At the r2SCAN, quasi-harmonic to first order, at constant pressure, with the electrons' part, if any level, Ga5Y3O12 (Ia-3d) shows a Cp(300 K) from r2SCAN of 384 J/(mol K).

At the r2SCAN, quasi-harmonic to first order, at constant pressure, with the electrons' part, if any level, MnSe2O6 (P21/c) shows a Cp(300 K) from r2SCAN of 162.9 J/(mol K).

According to r2SCAN, quasi-harmonic to first order, at constant pressure, with the electrons' part, if any, MnU (Fd-3m) has a Cp(300 K) from r2SCAN of 50.2 J/(mol K).

At the r2SCAN, quasi-harmonic to first order, at constant pressure, with the electrons' part, if any level, Al2Ni3Mg3 (P4/mmm) shows a Cp(300 K) from r2SCAN of 186.4 J/(mol K).